Computed values

rutile tungsten(IV) oxide (No. 136), +1% biaxial strain in the (100) plane | AM05 | density of states within about 0.2 eV of the Fermi level 0.309 states/eV per atom | energy relative to the unstrained cell 2.376 meV/atom | mean in-plane stress, positive in tension 3.678 GPa